First-principles data

DFT-r2SCAN gives CsRbNaAlH$_{6}$ (space group F-43m) (-0.5% biaxial strain in the (001) plane) a crystallographic density D$_{x}$ of 3.044 g/cc, an average distance from each atom to its closest neighbor of 2.088 Å, a minimum distance from Al to its nearest neighbors of 1.784 Å, a maximum first-shell Al–neighbour separation r$_{max}$ of 1.785 Å and a strain component in the direction normal to (001) of 0.441 %.

DFT-r2SCAN gives ScCu$_{2}$Al (space group Fm-3m) a crystallographic density D$_{x}$ of 5.66 g/cc, a signed distance to the hull of all other phases (positive above) of -17 meV per atom, an atomisation energy per atom of 4.29 eV/atom and a density of states at the Fermi energy of 0.37 per eV per atom.